DFT results

HISS predicts that Ba4Sn2Sb5 in P2/m has a calculated bandgap energy of 0.00 eV.